{"formula": "BeCd3Te4", "sg": "#215", "xc": "r2SCAN-L", "volume of the unit cell [Å³]": 254.4, "number of atoms in the cell": 8}
{"formula": "CaC2-type BaO2", "xc": "DFT (LDA)", "volume of the unit cell [Å³]": 93.83, "number of atoms in the cell": 6}
{"formula": "ordered SnSe0.5S1.5", "sg": "#166", "xc": "DFT (PBE)", "volume of the unit cell (hexagonal axes, 36 atoms) [Å³]": 913.6}
{"formula": "W3Mo2", "sg": "#69", "xc": "DFT (LDA)", "volume of the unit cell [Å³]": 307.0, "number of formula units Z": 4}
{"formula": "cubic K2SiF6", "sg": "Fm-3m", "xc": "DFT (r2SCAN)", "volume of the unit cell [Å³]": 518.8, "number of atoms in the cell": 36}
{"formula": "AlIn3N4", "sg": "P-43m", "xc": "rSCAN", "volume of the unit cell [Å³]": 112.8, "number of atoms in the cell": 8}
{"formula": "Zr4InAl3C5Bi2", "sg": "P-6m2", "xc": "DFT (r2SCAN)", "volume of the unit cell (Z = 1) [Å³]": 247.5}
{"formula": "CsRbCd2P2", "sg": "P-3m1", "xc": "DFT (LDA)", "volume of the unit cell [Å³]": 175.2, "number of atoms in the cell": 6}
{"formula": "Hg2SSe", "sg": "#115", "xc": "rSCAN", "volume of the unit cell [Å³]": 223.1, "number of formula units Z": 2}
{"formula": "Ag6MgS4", "sg": "#137", "xc": "r2SCAN+rVV10", "volume of the unit cell [Å³]": 453.0, "number of formula units Z": 2, "volume per atom [Å³]": 20.59}
{"formula": "Y4ZnAl3", "sg": "P4/mmm", "xc": "BLYP", "volume of the unit cell [Å³]": 194.6, "number of atoms in the cell": 8, "volume per atom [Å³]": 24.32}
{"formula": "CuPbGeAs3", "sg": "P1", "xc": "HISS", "volume of the unit cell (12 atoms) [Å³]": 289.2, "volume per atom [Å³]": 24.10}